DFT results

r²SCAN run on Sr3AuIn3Ge2 [P-62m, No. 189] finished: shear modulus = 34.8 GPa, Young's modulus = 84.9 GPa, Poisson ratio = 0.22, density = 6.71 g/cm³, hydrostatic bulk modulus = 50.7 GPa, universal anisotropy index = 0.17
r²SCAN run on CrRh3 [Pm-3m, No. 221] finished: shear modulus = 142 GPa, Young's modulus = 357 GPa, Poisson ratio = 0.25, density = 11.1 g/cm³, hydrostatic bulk modulus = 241 GPa, universal anisotropy index = 0.44
r²SCAN run on Pd3Bi [Pmma, No. 51] finished: shear modulus = 30.3 GPa, Young's modulus = 84.6 GPa, Poisson ratio = 0.40, density = 12.7 g/cm³, hydrostatic bulk modulus = 138 GPa, universal anisotropy index = 0.19
r²SCAN run on Ta5WCrC5 [I4mm, No. 107] finished: shear modulus = 196 GPa, Young's modulus = 488 GPa
r²SCAN run on Ba(OCN)I [Pnma, No. 62] finished: shear modulus = 14.3 GPa, Young's modulus = 36.9 GPa, Poisson ratio = 0.29, density = 4.26 g/cm³, hydrostatic bulk modulus = 29.5 GPa, universal anisotropy index = 0.07
r²SCAN run on Li4TaNb3O12 [R3] finished: shear modulus = 72.4 GPa, Young's modulus = 181 GPa, Poisson ratio = 0.25, density = 5.34 g/cm³, hydrostatic bulk modulus = 120 GPa, universal anisotropy index = 0.11
r²SCAN+U+rVV10 run on Ca5Ni2O9 [P321, No. 150] finished: shear modulus = 59 GPa, Young's modulus = 151 GPa
r²SCAN run on ScCo2Sb [Fm-3m, No. 225] finished: shear modulus = 80 GPa, Young's modulus = 203 GPa